DFT results

At the mBEEF level, SrO in P63/mmc shows a unit cell volume of 69.10 Å³ and a number of formula units Z of 2.
According to DFT (PBEsol), MoW3 in Fm-3m has a volume of the unit cell of 249.6 Å³ and a number of atoms in the cell of 16.